With r2SCAN, we obtain for IrPTe (P2_13, no. 198) a volume of the conventional unit cell (Z = 4) of 222.8 Å³.
With r2SCAN, we obtain for Ni5GaP (P4/mmm) a unit cell volume (7 atoms) of 78.75 Å³.
With PBEsol, we obtain for Li3Tl2Br5 (C2/m) a volume of the conventional unit cell (20 atoms) of 532.5 Å³.
Calculations on Zr4RhAg (Cmmm, no. 65) with PBEsol yield a volume of the conventional unit cell of 234.3 Å³ and a number of atoms in the cell of 12.